Computed values

According to r2SCAN, TmCo5P3 (space group Pnma) has a net moment of the non-4f electrons of 0.00 μB per formula unit.

At the r2SCAN level, Ho5Re2O12 (space group C2/m) shows a net moment of the non-4f electrons of 1 μB per formula unit and a magnetization excluding 4f moments of 0.048 T.

At the r2SCAN level, Tm8CoIn3 (space group P6_3mc) shows a net moment of the non-4f electrons of 0.00 μB per formula unit.

According to r2SCAN, Ho6Co2Ga (space group Immm) has a net moment of the non-4f electrons of 0.00 μB per formula unit.

At the r2SCAN level, Sm3OsO7 (space group Cmcm) shows a net moment of the non-4f electrons of 0.00 μB per formula unit.

At the r²SCAN+rVV10 level, Rb3Er3PuS8 (space group R-3m) shows a net moment of the non-4f electrons of 4 μB per formula unit and a magnetization excluding 4f moments of 0.11 T.